First-principles data

According to r²SCAN+rVV10, Gd2H2I3Br in P3m1 has a formation energy of -1.47 eV per atom. At the r2SCAN meta-GGA level, Sc2Zn3In3 in Pmmm shows a formation energy of -0.37 eV per atom. According to r2SCAN meta-GGA, ThGaSi in P-6m2 has a formation energy of -0.63 eV per atom. At the r²SCAN+rVV10 level, Sb2SiO5 in Cmc21 shows a formation energy of -2.01 eV per atom.